Simulation summary

- triclinic C₁₅H₁₃ClO₄ (P1̄): r2SCAN+rVV10 unit cell volume 622.4 Å³, number of formula units Z 2
- hexagonal La₂HfN₂S₂ (P6̄m2): r2SCAN conventional cell volume 141.5 Å³, number of atoms in the cell 7
- vacancy-ordered double perovskite cesium tellurium iodide: r2SCAN volume of the conventional unit cell (Z = 4) 1683 Å³
- Ti2NbVSi4 (Pmmm): PET-OMAD-S (machine-learned potential) unit cell volume (Z = 1) 113.3 Å³
- monoclinic InGaP₂ (Cm): MACE-MPA-0 (machine-learned potential) conventional cell volume (8 atoms) 191.1 Å³
- monoclinic Ga₂Si₂O₇ (C2/m): r2SCAN unit cell volume 228.6 Å³, number of formula units Z 2, volume per atom 10.39 Å³
- trigonal Ge₃Si (P3m1): LDA unit cell volume 169.3 Å³, number of formula units Z 2
- kotulskite (PdTe) (P63/mmc): PET-OMAD-S (machine-learned potential) unit cell volume 84.55 Å³, number of atoms in the cell 4, volume per atom 21.14 Å³